Simulation summary

Task: estimate the HSEsol result for ZnZrRuRh (space group F-43m).
Answer: minimum optical phonon frequency ω_min at the Γ point (imaginary modes negative) 185.2 1/cm

Q: What does rVV10 give for GeBi2SeTe3 (space group R3m) (+1.2% biaxial strain in the (11-20) plane)?
A: The minimum optical phonon frequency ω_min at the Γ point (imaginary modes negative) is 28.62 1/cm.